formula & space group & method & remark & K/G & longitudinal sound velocity [km s⁻¹] & shear wave velocity [km s⁻¹] & v$_{m}$ [km s⁻¹] & Θ$_{D}$ [K] & κ$_{min}$ [W m-1 K-1] \\
\hline
orthorhombic GaSiP$_{3}$ & Pnma & r2SCAN meta-GGA & - & 1.43 & 6.68 & 4.02 & 4.44 & 502 & 1.2 \\
Hf2Pd2Au2InAl & P-4m2 & r2SCAN meta-GGA & metallic, and in good metals electrons carry most of the heat & 5.47 & 3.87 & 1.48 & 1.68 & 192 & 0.56 \\
NbVGe4 & C2/m & r2SCAN meta-GGA & metallic, and in good metals electrons carry most of the heat & 1.26 & 6.24 & 3.87 & 4.27 & 511 & 1.3 \\
orthorhombic YMnGe & Pnma & r2SCAN meta-GGA & metallic, and in good metals electrons carry most of the heat & 1.34 & 5.23 & 3.20 & 3.53 & 387 & 0.88 \\
orthorhombic Ag$_{2}$GeSiS$_{4}$ & Pmn2$_{1}$ & r2SCAN meta-GGA & - & 3.10 & 4.00 & 1.90 & 2.14 & 228 & 0.56 \\
C8H10BrNO & P-1 & r²SCAN+rVV10 & - & 2.36 & 3.87 & 2.02 & 2.25 & 318 & 0.98 \\
orthorhombic Y$_{3}$MgZn & Cmcm & r2SCAN meta-GGA & metallic, and in good metals electrons carry most of the heat & 1.76 & 4.40 & 2.50 & 2.78 & 277 & 0.58 \\
monoclinic BaAg$_{2}$GeSe$_{2}$S$_{2}$ & C2 & r²SCAN+rVV10 & - & 2.43 & 3.47 & 1.79 & 2.00 & 204 & 0.46 \\
tetragonal Ba$_{4}$Sr$_{3}$Zn & P4/mmm & r2SCAN meta-GGA & metallic, and in good metals electrons carry most of the heat & 1.74 & 2.53 & 1.45 & 1.61 & 126 & 0.21 \\
Y2RuCuC & P4/mmm & r2SCAN meta-GGA & metallic, and in good metals electrons carry most of the heat & 1.99 & 5.59 & 3.07 & 3.42 & 384 & 0.93 \\
trigonal ZnPtTeO$_{6}$ & P$\bar{3}$1c & r2SCAN meta-GGA & - & 2.33 & 5.45 & 2.85 & 3.18 & 423 & 1.2 \\
orthorhombic YCo$_{5}$P$_{3}$ & Pnma & r2SCAN meta-GGA & metallic, and in good metals electrons carry most of the heat & 1.68 & 6.96 & 4.01 & 4.45 & 578 & 1.6 \\